Computed values

Crystal  Symmetry  Case  Theory  Remark  Result
AlVO4  C2/m  Mg on Al's site  HSE  -  (+/0) thermodynamic transition level above the valence band edge 0.64 eV; (+/0) thermodynamic transition level below the conduction band edge 3.23 eV; (0/-) thermodynamic transition level above the valence band edge 0.65 eV; (0/-) thermodynamic transition level below the conduction band edge 3.22 eV
rock-salt RbH  -  copper interstitial defect ($\mathrm{Cu_{i}}$)  HSE  -  (0/-) thermodynamic transition level above the valence band edge 3.89 eV; (0/-) thermodynamic transition level below the conduction band edge 0.01 eV
SiSe$_2$  #140  substitutional manganese on the silicon site (MnSi)  r2SCAN+rVV10 with HSE06 band edges  further charges may be stable  (0/-) thermodynamic transition level above the valence band edge 1.10 eV; (0/-) thermodynamic transition level below the conduction band edge 1.41 eV; (-/2-) thermodynamic transition level above the valence band edge 2.38 eV; (-/2-) thermodynamic transition level below the conduction band edge 0.12 eV
wurtzite-derived Mg$_2$SbN$_3$  -  substitutional aluminum on the magnesium site (AlMg)  r2SCAN with HSE06 band edges  -  (+/0) thermodynamic transition level above the valence band edge 2.66 eV; (+/0) thermodynamic transition level below the conduction band edge 0.04 eV
MgBeS2  I-42d  Be on Mg's site  r2SCAN with HSE06 band edges  -  (+/0) thermodynamic transition level above the valence band edge 0.23 eV; (+/0) thermodynamic transition level below the conduction band edge 3.95 eV
Ba$_3$Si$_2$B$_6$O$_{16}$  #2  substitutional beryllium on the boron site (BeB), Wyck. 2i, x/a = 0.32, y/b = 0.76, z/c = 0.3  HSE  -  (+/0) thermodynamic transition level above the valence band edge 0.17 eV; (+/0) thermodynamic transition level below the conduction band edge 7.20 eV; (0/-) thermodynamic transition level above the valence band edge 0.98 eV; (0/-) thermodynamic transition level below the conduction band edge 6.39 eV
hexagonal GaInO$_3$  #194  substitutional magnesium on the indium site (MgIn)  HSE  -  (0/-) thermodynamic transition level above the valence band edge 0.77 eV; (0/-) thermodynamic transition level below the conduction band edge 2.51 eV
amorphous O$_{60}$La$_{20}$Al$_{20}$  -  substitutional arsenic on the aluminum site (AsAl), arithmetic mean over sites  r²SCAN  the same calculation in HSE06 failed its lab check; a learned potential made the glass  (2+/+) thermodynamic transition level above the valence band edge 2.16 eV; (+/0) thermodynamic transition level above the valence band edge 0.71 eV; (0/-) thermodynamic transition level above the valence band edge 3.38 eV; (2+/0) thermodynamic transition level above the valence band edge 1.44 eV